{"formula": "tetragonal TiNiPd2", "sg": "P4/mmm, no. 123", "xc": "r2SCAN", "mean Bader basin volume V_Bader of Ti [Å^3]": 9.3, "mean Bader basin volume V_Bader of Ni [Å^3]": 12.5, "mean Bader basin volume V_Bader of Pd [Å^3]": 16.4}
{"formula": "tetragonal Ru2NbSn", "sg": "I4/mmm, no. 139", "xc": "r2SCAN", "mean Bader basin volume V_Bader of Ru [Å^3]": 17.7, "mean Bader basin volume V_Bader of Nb [Å^3]": 13.2, "mean Bader basin volume V_Bader of Sn [Å^3]": 15.9}
{"formula": "C5H2AgN5", "sg": "Pna21", "xc": "r2SCAN+rVV10", "mean Bader basin volume V_Bader of Ag [Å^3]": 20.8, "mean Bader basin volume V_Bader of C [Å^3]": 7.6, "mean Bader basin volume V_Bader of N [Å^3]": 15.4, "mean Bader basin volume V_Bader of H [Å^3]": 3.0}
{"formula": "orthorhombic ScHfZn6", "sg": "Amm2, no. 38", "xc": "r2SCAN", "mean Bader basin volume V_Bader of Sc [Å^3]": 11.4, "mean Bader basin volume V_Bader of Hf [Å^3]": 15.6, "mean Bader basin volume V_Bader of Zn [Å^3]": 16.7}